Ca2CrN3 (P-1) was studied in r2SCAN, where its hydrostatic pressure coefficient of the energy gap equals -15.4 meV/GPa, its calculated dE_g/d ln V equals 1.62 eV, its calculated slope of the minimum direct gap vs. ln(V/V0) equals 1.63 eV and its bulk modulus equals 105 GPa.

Mg4Mo2O9 (C2/c) was studied in r²SCAN+U, where its hydrostatic pressure coefficient of the energy gap equals -3.1 meV/GPa, its calculated dE_g/d ln V equals 0.48 eV, its logarithmic volume derivative of the magnetic moment equals 0.28 and its bulk modulus equals 155 GPa.

C19H17N (P21) was studied in r²SCAN+rVV10, where its hydrostatic pressure coefficient of the energy gap equals -18.9 meV/GPa, its calculated dE_g/d ln V equals 0.18 eV, its calculated slope of the minimum direct gap vs. ln(V/V0) equals 0.14 eV and its bulk modulus equals 9.4 GPa.

Ba3Zr2MoO9 (C2/m) was studied in r²SCAN+U, where its hydrostatic pressure coefficient of the energy gap equals -10.6 meV/GPa, its calculated dE_g/d ln V equals 1.76 eV, its calculated slope of the minimum direct gap vs. ln(V/V0) equals 1.73 eV, its logarithmic volume derivative of the magnetic moment equals 0.32 and its bulk modulus equals 166 GPa.

Within r²SCAN+rVV10, GeNb2Te4 (P2_1/c) is found to have a hydrostatic pressure coefficient of the energy gap of -5.5 meV/GPa, a calculated dE_g/d ln V of 0.16 eV, a calculated slope of the minimum direct gap vs. ln(V/V0) of 0.34 eV and a bulk modulus of 29.6 GPa.

YVO3 (Imma) was studied in r²SCAN+U, where its hydrostatic pressure coefficient of the energy gap equals 4.3 meV/GPa, its calculated dE_g/d ln V equals -0.78 eV, its calculated slope of the minimum direct gap vs. ln(V/V0) equals -0.04 eV, its logarithmic volume derivative of the magnetic moment equals 0.25 and its bulk modulus equals 180 GPa.

Mn2Ti3S8 (C2/m) was studied in r2SCAN, where its hydrostatic pressure coefficient of the energy gap equals -5.8 meV/GPa, its calculated dE_g/d ln V equals 0.29 eV, its calculated slope of the minimum direct gap vs. ln(V/V0) equals 0.61 eV, its logarithmic volume derivative of the magnetic moment equals 0.28 and its bulk modulus equals 50.2 GPa.

Ca3V5O12 (C2/c) was studied in r²SCAN+U, where its hydrostatic pressure coefficient of the energy gap equals -7.2 meV/GPa, its calculated dE_g/d ln V equals 0.96 eV, its calculated slope of the minimum direct gap vs. ln(V/V0) equals 0.72 eV, its logarithmic volume derivative of the magnetic moment equals 0.12 and its bulk modulus equals 134 GPa.

Ba6BiSb2As (P2_1/c) was studied in r²SCAN+rVV10, where its hydrostatic pressure coefficient of the energy gap equals 4.9 meV/GPa, its calculated dE_g/d ln V equals -0.11 eV, its calculated slope of the minimum direct gap vs. ln(V/V0) equals -0.10 eV and its bulk modulus equals 22.9 GPa.

Within r2SCAN, Ba2Ag2TeSF2 (P4mm) is found to have a hydrostatic pressure coefficient of the energy gap of 60.4 meV/GPa, a calculated dE_g/d ln V of -3.07 eV, a calculated slope of the minimum direct gap vs. ln(V/V0) of -3.07 eV and a bulk modulus of 50.8 GPa.

Within r2SCAN, Ag(AsF6)F (Imma) is found to have a hydrostatic pressure coefficient of the energy gap of 12.2 meV/GPa, a calculated dE_g/d ln V of -0.10 eV, a calculated slope of the minimum direct gap vs. ln(V/V0) of -0.26 eV, a logarithmic volume derivative of the magnetic moment of -0.28 and a bulk modulus of 7.8 GPa.

Within r2SCAN, CaB2O4(II) is found to have a hydrostatic pressure coefficient of the energy gap of 52.0 meV/GPa, a calculated dE_g/d ln V of -5.75 eV and a bulk modulus of 111 GPa.

Within r²SCAN+rVV10, Ba5Sb3F (I4/mcm) is found to have a hydrostatic pressure coefficient of the energy gap of -75.5 meV/GPa, a calculated dE_g/d ln V of 2.24 eV, a calculated slope of the minimum direct gap vs. ln(V/V0) of 2.74 eV and a bulk modulus of 29.7 GPa.

Sr2InTaO6 (I4/m) was studied in r2SCAN, where its hydrostatic pressure coefficient of the energy gap equals 49.1 meV/GPa, its calculated dE_g/d ln V equals -7.78 eV, its calculated slope of the minimum direct gap vs. ln(V/V0) equals -7.77 eV and its bulk modulus equals 159 GPa.

Within r²SCAN+rVV10, BaY2Se4 (Cmcm) is found to have a hydrostatic pressure coefficient of the energy gap of -53.6 meV/GPa, a calculated dE_g/d ln V of 3.04 eV, a calculated slope of the minimum direct gap vs. ln(V/V0) of 2.84 eV and a bulk modulus of 56.8 GPa.

Within r²SCAN+U+rVV10, NiGa2Cl8 (C2/c) is found to have a hydrostatic pressure coefficient of the energy gap of -35.7 meV/GPa, a calculated dE_g/d ln V of 0.44 eV, a calculated slope of the minimum direct gap vs. ln(V/V0) of 0.22 eV, a logarithmic volume derivative of the magnetic moment of 0.00 and a bulk modulus of 12.3 GPa.

Within r²SCAN+rVV10, MnAs2Se4 (C2/m) is found to have a hydrostatic pressure coefficient of the energy gap of -2.6 meV/GPa, a calculated dE_g/d ln V of 0.07 eV, a calculated slope of the minimum direct gap vs. ln(V/V0) of -2.69 eV, a logarithmic volume derivative of the magnetic moment of 0.04 and a bulk modulus of 25.3 GPa.

Within r²SCAN+U, Mn2ScO4 (Imma) is found to have a hydrostatic pressure coefficient of the energy gap of -8.5 meV/GPa, a calculated dE_g/d ln V of 1.25 eV, a calculated slope of the minimum direct gap vs. ln(V/V0) of 1.29 eV, a logarithmic volume derivative of the magnetic moment of 0.20 and a bulk modulus of 147 GPa.

C18H24N4O8S2 (P-1) was studied in r²SCAN+rVV10, where its hydrostatic pressure coefficient of the energy gap equals -67.6 meV/GPa, its calculated dE_g/d ln V equals 0.98 eV, its calculated slope of the minimum direct gap vs. ln(V/V0) equals 0.54 eV and its bulk modulus equals 14.4 GPa.

Within r2SCAN, full-Heusler Fe2TaAl is found to have a hydrostatic pressure coefficient of the energy gap of 3.5 meV/GPa, a calculated dE_g/d ln V of -0.83 eV, a calculated slope of the minimum direct gap vs. ln(V/V0) of -0.92 eV and a bulk modulus of 239 GPa.

Within r²SCAN+rVV10, Li2TeCl6 (P-31m) is found to have a hydrostatic pressure coefficient of the energy gap of -111 meV/GPa, a calculated dE_g/d ln V of 1.74 eV, a calculated slope of the minimum direct gap vs. ln(V/V0) of 1.74 eV and a bulk modulus of 15.7 GPa.

Within r²SCAN+rVV10, ErAgTe2 (P-42_1m) (remark: 4f levels left out) is found to have a hydrostatic pressure coefficient of the energy gap of -23.3 meV/GPa, a calculated dE_g/d ln V of 1.16 eV, a calculated slope of the minimum direct gap vs. ln(V/V0) of 0.83 eV and a bulk modulus of 49.8 GPa.

C8H10Br2Cl4N6O2Pd (P-1) was studied in r²SCAN+rVV10, where its hydrostatic pressure coefficient of the energy gap equals 7.5 meV/GPa, its calculated dE_g/d ln V equals -0.11 eV, its calculated slope of the minimum direct gap vs. ln(V/V0) equals -0.17 eV and its bulk modulus equals 14.7 GPa.

Within r²SCAN+U, Cu2Mn(AsO4)2 (P-1) is found to have a hydrostatic pressure coefficient of the energy gap of -29.1 meV/GPa, a calculated dE_g/d ln V of 2.75 eV, a calculated slope of the minimum direct gap vs. ln(V/V0) of 2.47 eV, a logarithmic volume derivative of the magnetic moment of 0.11 and a bulk modulus of 94.5 GPa.